r2SCAN gives triclinic CuZnGa3 (space group P-1, triclinic) an imaginary dielectric function ε2 (interband only) at 3 eV of 22 and an imaginary dielectric function ε2 (interband only) at 5 eV of 6.8.
r²SCAN+rVV10 gives NdYI6 (space group C2) a me*[010] of 0.65 m_e, an electron effective mass me* at 9° to [101] of 0.77 m_e and an electron effective mass me* at 10° to [10−1] of 1.5 m_e.
r²SCAN+rVV10 gives monoclinic ordered Cd0.5Zn0.5Se (space group Cm, monoclinic) a distance to the convex hull of 10 meV per atom, a cohesive energy of 2.87 eV atom⁻¹ and a calculated density of 5.53 g/cm³.
optB86b-vdW predicts that SnMoS4 (space group Cm) has a formation enthalpy of -0.55 eV atom⁻¹.
r²SCAN with the coupling to phonons predicts that hexagonal Dy2NiAs2 (space group P63/mmc, hexagonal) has a γ (r2SCAN, with SOC correction if any) of 3.04 mJ/(mol K²).
r2SCAN gives L12 FePd3 (at 300 K) an upper cut-off frequency enclosing 50% of the integrated spectral thermal conductivity κ(ω) of 72 cm⁻¹ and an upper cut-off frequency enclosing 90% of the integrated spectral thermal conductivity κ(ω) of 157 cm⁻¹.
RPBE predicts that the (111) surface of L12 Mn3Ir (space group Pm-3m, cubic) has a RPBE ΔE_ads(*H) of -0.49 eV, a ΔE_OH* (RPBE) of -0.73 eV and a RPBE-calculated ΔE_ads(H) − ΔE_ads(OH) of 0.24 eV.
r²SCAN+rVV10 gives orthorhombic CsGdZnTe3 (space group Cmcm, orthorhombic) a per-axis rms displacement of Cs atoms from equilibrium at 0 K of 0.051 Å, a per-axis rms displacement of Gd atoms from equilibrium at 0 K of 0.039 Å, a per-axis rms displacement of Zn atoms from equilibrium at 0 K of 0.052 Å and a per-axis rms displacement of Te atoms from equilibrium at 0 K of 0.041 Å.
r²SCAN with HSE06 band edges predicts that a scandium vacancy (V_Sc) in rhombohedral Sc3InS6 (space group R3, rhombohedral) (site 3a at 0 0 0, in the growth that favours it most) (remark: further charges may be stable) has a formation energy at the VBM for charge state +3 of 0.19 eV, a formation energy at the VBM for charge state +2 of 0.83 eV, a formation energy at the VBM for charge state +1 of 1.37 eV, a formation energy at the VBM for charge state -1 of 3.82 eV and a formation energy at the VBM for charge state -3 of 5.54 eV.
r2SCAN predicts that Pt4AgTi4Cu (space group Pmm2) has a formation enthalpy of -0.66 eV atom⁻¹.
r2SCAN predicts that rhombohedral Cu3Mg2SbO6 (space group R-3c, rhombohedral) has a κL along the highest-κ direction at 300 K (r2SCAN, BTE) of 17.67 W/mK.
r2SCAN predicts that cubic BaLaB12 (space group Fm-3m, cubic) has a real dielectric function ε1(633 nm) of 6.7 and an imaginary part of the dielectric function at 633 nm of 1.1.
r2SCAN predicts that hexagonal Hf2TaB6 (space group P6/mmm, hexagonal) has a Ta quadrupolar coupling constant CQ (absolute value) of 999 MHz, a position of the highest-frequency peak in the tantalum NQR spectrum of 214 MHz, an electric field gradient Vzz at B of -0.15 ×10²¹ V/m², an EFG asymmetry (B) of 0.42, a B quadrupolar coupling constant CQ (absolute value) of 0.148 MHz and a position of the highest-frequency peak in the boron NQR spectrum of 0.076 MHz.
r2SCAN predicts that tetragonal Au2PdSn (space group P4/mmm, tetragonal) has a real dielectric function ε1(633 nm) of -4.8 and an imaginary part of the dielectric function at 633 nm of 12.
r²SCAN+rVV10 gives monoclinic C10H7N5O2 (space group Cc, monoclinic) a distance to the convex hull of 393 meV per atom, a cohesive energy of 5.10 eV atom⁻¹ and a calculated density of 1.57 g/cm³.
r2SCAN predicts that ZrTiCSe (space group P-3m1) has an imaginary dielectric function ε2 (interband only) at 0.5 eV of 51, an imaginary dielectric function ε2 (interband only) at 0.75 eV of 42, an imaginary dielectric function ε2 (interband only) at 1 eV of 34, an imaginary dielectric function ε2 (interband only) at 1.25 eV of 28, an imaginary dielectric function ε2 (interband only) at 1.5 eV of 18 and an imaginary dielectric function ε2 (interband only) at 2 eV of 12.
r2SCAN gives rhombohedral Ga2B2N3Sb (space group R3m, rhombohedral) a frequency of the lowest Γ-point optical mode (negative values denote imaginary frequencies) of -148.6 cm⁻¹.
r2SCAN predicts that CsNdP4O12 (space group P21) has a Raman shift Δν̃ of the most intense peak of 1183 cm⁻¹, a percentage of the total Raman spectral area in the strongest line of 19, a scattering efficiency of the strongest Raman-active phonon of 34 ×10⁻⁹ per cm per sr, a spectrally integrated Raman efficiency (all bands) of 180 ×10⁻⁹ per cm per sr and an average electronic dielectric constant of 2.44.
r2SCAN predicts that PtAl4B (space group I41/amd) has a density of states at the Fermi energy of 0.31 per eV per atom.
r2SCAN predicts that tetragonal YCoAl5 (space group P4/mmm, tetragonal) (+3% uniaxial strain along [100]) has a lattice parameter c of 6.799 Å, a calculated density of 3.851 g/cm³, an average nearest-neighbor distance ⟨dNN⟩ of 2.612 Å, a minimum distance from Al to its nearest neighbors of 2.442 Å, a distance from Al to its farthest first-shell neighbor of 3.024 Å and an average transverse strain of -0.423 %.
r²SCAN+rVV10 gives rhombohedral ordered Ba0.8Ca0.2O (space group R-3m, rhombohedral) a calculated density of 5.92 g/cm³ and a cohesive energy of 5.41 eV atom⁻¹.
r²SCAN+rVV10 predicts that hexagonal K6HgS4 (space group P63mc, hexagonal) has a number of electrons in occupied 3p states per K atom of 6.0, a K 3p-band center vs. VBM (occupied states) of -13.27 eV, a number of electrons in occupied 5d states per Hg atom of 10, a Hg 5d-band center vs. VBM (occupied states) of -5.71 eV, a number of electrons in occupied 3p states per S atom of 5.3 and a S 3p-band center vs. VBM (occupied states) of -0.79 eV.
r²SCAN+rVV10 gives rhombohedral PdIrTe6 (space group R-3, rhombohedral) a worst-axis ρ0λ of 25.4 ×10⁻¹⁶ Ω m².
PBEsol+DMFT gives a freestanding sheet of monoclinic TaMnTe2 (space group P21/c, monoclinic) (1 layer) a maximum long-time d-shell magnetic moment in the paramagnetic phase of 1.278 μB, an instantaneous d-shell moment (maximum over sites) of 2.355 μB and a quasiparticle mass enhancement of 2.263.
rev-vdW-DF2 gives triclinic HgTlAlSeTe3 (space group P1, triclinic) an average volume per atom of 33.3 A^3/atom.
r2SCAN predicts that the (01-12) surface of rhombohedral Sc4Ir3Zn (space group R-3m, rhombohedral) (outermost layer half a layer of Ir, subsurface 2 Sc) has an electron work function of 3.65 eV.
r²SCAN+rVV10 predicts that Fr4SnTe4 (space group P-43n) has a magnetic moment of 0.00 μB/atom.
r²SCAN+U predicts that monoclinic Rb2CeMnO4 (space group P2/m, monoclinic) has a distance between the nearest cerium and oxygen atoms of 2.20 Å, a distance between the nearest manganese and oxygen atoms of 2.26 Å and a distance between the nearest rubidium and oxygen atoms of 2.84 Å.
r2SCAN predicts that hexagonal Zr2Zn2GaAl (space group P-6m2, hexagonal) has a distance between the nearest zinc and aluminum atoms of 2.48 Å, a distance between the nearest zinc and gallium atoms of 2.48 Å and a distance between the nearest zirconium and zinc atoms of 2.96 Å.
r²SCAN+rVV10 predicts that amorphous B61Si23Y16 oxide (remark: a learned potential made the glass) has a harmonic heat capacity at 100 K of 0.268 J g⁻¹ K⁻¹, a harmonic heat capacity at 150 K of 0.402 J g⁻¹ K⁻¹, a harmonic heat capacity at 200 K of 0.517 J g⁻¹ K⁻¹, a harmonic heat capacity at 250 K of 0.615 J g⁻¹ K⁻¹, a harmonic heat capacity at 300 K of 0.699 J g⁻¹ K⁻¹ and a harmonic heat capacity at 400 K of 0.832 J g⁻¹ K⁻¹.
r2SCAN gives orthorhombic Rh6AuGa5 (space group Cmmm, orthorhombic) a mean imaginary dielectric constant ε₂ due to interband transitions at wavelengths of 800 to 2500 nm of 25.
r²SCAN with HSE06 band edges predicts that interstitial germanium (Ge_i) in tetragonal magnesium germanium nitride (space group I-42d, tetragonal) (in equilibrium with the phases into which the crystal would decompose) (remark: further charges may be stable) has an energy of defect formation with the Fermi level at the gap centre of 6.29 eV.